First-principles data

With DFT-LDA, we obtain for VMoNi4 [Pmmn, #59] an atomic volume of 11 A^3/atom. Calculations on Co2IrSi [F-43m, #216] with r2SCAN meta-GGA yield an unscreened plasma frequency of 5.23 eV, a v_F,rms of 4.46 ×10⁵ m/s, an interconnect figure of merit ρλ of 12.5 ×10⁻¹⁶ Ω m² and a transport spin polarization of 94 %. With r2SCAN meta-GGA, we obtain for CdBeSe2 [I-42d, #122] a band gap pressure coefficient of 53.3 meV/GPa, a computed hydrostatic deformation potential of the gap (dE_g/dlnV) of -3.39 eV, a computed dE_g^dir/d ln V of -3.39 eV and a bulk modulus of 63.5 GPa. With r2SCAN meta-GGA, we obtain for V2CrMn [P4/mmm] a density ρ of 6.82 g/cm^3.